Calculated properties

| Compound | Symmetry | Theory | max. polar LO freq. [cm-1] |
|---|---|---|---|
| orthorhombic Er2SiO4S | Cmce | r2SCAN meta-GGA | 1034 |
| monoclinic Ba3CaSb2O9 | C2/c | r2SCAN meta-GGA | 759 |
| Rb3InS3 | C2/m | r²SCAN and r²SCAN+rVV10 | 359 |
| ternary skutterudite Ge3Ir2S3 | R-3 | r2SCAN meta-GGA | 386 |
| trigonal Al2VF9 | P-3m1 | r²SCAN+U and HSE06 | 786 |
| monoclinic GaZrF5 | P21/c | r2SCAN meta-GGA | 593 |
| tetragonal BaDy2PdO5 | P4/mbm | r2SCAN meta-GGA | 711 |
| tetragonal Cs3ZnCl5 | I4/mcm | r²SCAN and r²SCAN+rVV10 | 310 |
| orthorhombic GaAlO3 | Pna21 | r2SCAN meta-GGA | 852 |
| α-tellurium(IV) oxide | - | r2SCAN meta-GGA | 800 |
| orthorhombic calcium indium oxide | Pnma | r2SCAN meta-GGA | 660 |
| monoclinic SrPt4As6 | C2/c | r2SCAN meta-GGA | 269 |
| SrAgBiSe3 | P21/m | r²SCAN and r²SCAN+rVV10 | 184 |
| orthorhombic MgV2O5 | Cmcm | PBEsol+U | 1070 |
| trigonal BaMoSbO6 | P312 | r²SCAN+U and HSE06 | 694 |
| Ca2Ni3O8 | C2/m | r²SCAN+U | 725 |
| antifluorite sodium monoxide | - | r2SCAN meta-GGA | 449 |
| monoclinic Ba3Er2Cu2PtO10 | C2/m | r²SCAN and HSE06 | 668 |
| AgIn4AlTe8 | P-42m | r²SCAN and r²SCAN+rVV10 | 317 |
| orthorhombic Na2Ga2GeS6 | Fdd2 | r2SCAN meta-GGA | 417 |
| Zn2SnGeN4 | I-4 | r2SCAN meta-GGA | 756 |
| chalcopyrite AgAlS2 | I-42d | r2SCAN meta-GGA | 492 |
| Mg2Ga2Se2S3 | P-3m1 | r²SCAN and r²SCAN+rVV10 | 462 |
| triclinic Na2Zn(SeO4)2·2H2O | P-1 | r2SCAN meta-GGA | 3444 |